- Os2AlInO8 (P-1, #2): HSEsol (remark: another spin order may be lower) magnetic moment per formula unit 2.00 μB
- SnC2Sb3 (P3m1, #156): DFT-PBEsol magnetic moment per formula unit 0.00 μB
- Nb2Co21C6 (Fm-3m): DFT-PBEsol magnetic moment per formula unit 16.61 μB
- Co5PtCu (I4mm, #107): DFT-r2SCAN (remark: another spin order may be lower) magnetic moment per formula unit 9.76 μB
- Gd(SH)2Br (P2_1/m, #11): r²SCAN+rVV10 magnetic moment per formula unit 7.00 μB
- Fe2Ga (Pnma, #62): DFT-r2SCAN magnetic moment per formula unit 5.0 μB
- YPd3Se4 (Pm-3n): DFT-r2SCAN magnetic moment per formula unit 0.00 μB
- Mn3PtN (P-4m2): rev-vdW-DF2 magnetic moment per formula unit 0.00 μB
- FrZnAmSe3 (Cmcm, #63): r²SCAN+rVV10 magnetic moment per formula unit 6.0 μB
- RbVF3 (P6_3/mmc, #194): r²SCAN+U magnetic moment per formula unit 0.00 μB
- Mn3Pt (Pm-3m, #221): LAK (remark: not the ground state) magnetic moment per formula unit 12.45 μB
- LiMoO3 (P-1, #2): DFT-r2SCAN magnetic moment per formula unit 0.00 μB
- Li5NiSi2O8 (C2, #5): DFT-r2SCAN magnetic moment per formula unit 3.01 μB
- SnSi4N6 (P2_1/m, #11): DFT-r2SCAN magnetic moment per formula unit 0.00 μB
- L12 MnNi3 (Pm-3m): DFT-PBE magnetic moment per formula unit 4.64 μB
- CdZr(AsO4)2 (I-4m2): DFT-r2SCAN magnetic moment per formula unit 0.00 μB
- Pb2HgO2Cl2 (C2/m, #12): r²SCAN+rVV10 magnetic moment per formula unit 0.00 μB
- MgMn2Zn3S2Se4 (Cm): DFT-HSE06 (remark: another spin order may be lower) magnetic moment per formula unit 10.00 μB
- YNiB4 (I4/mmm, #139): DFT-r2SCAN magnetic moment per formula unit 0.00 μB
- RbSn2P2 (R-3m): rev-vdW-DF2 magnetic moment per formula unit 0.00 μB
- CoMn2Ni (P4/mmm, #123): DFT-PBEsol (remark: not the ground state) magnetic moment per formula unit 2.44 μB
- LuCuI4 (P-3, #147): DFT-HSE06 magnetic moment per formula unit 0.00 μB
- Gd4P3Sb (Cmmm): DFT-r2SCAN (remark: another spin order may be lower) magnetic moment per formula unit 28.00 μB
- CaPbI4 (C2/m, #12): HSE06+D3 magnetic moment per formula unit 0.00 μB
- Ti2NiSn (P-4m2, #115): DFT-r2SCAN (remark: the magnetic order is undecided) magnetic moment per formula unit 0.42 μB
- La2Ir3Si5 (Ibam, #72): DFT-r2SCAN magnetic moment per formula unit 0.00 μB
- Mn2Al3Ge (P2_1, #4): DFT-r2SCAN magnetic moment per formula unit 0.00 μB
- Cu7Se4 (Pnma, #62): r²SCANh magnetic moment per formula unit 0.00 μB
- Mn2PBr (P3m1, #156): DFT-r2SCAN (remark: not the ground state) magnetic moment per formula unit 7.65 μB
- Ba7Ru8O32 (P1, #1): DFT-r2SCAN (remark: the magnetic order is undecided) magnetic moment per formula unit 6.03 μB
- Pb2MnNpS5 (Cmc2_1, #36): DFT-r2SCAN magnetic moment per formula unit 0.00 μB
- Co2Ir3 (P6_3/mmc, #194): DFT-r2SCAN magnetic moment per formula unit 0.00 μB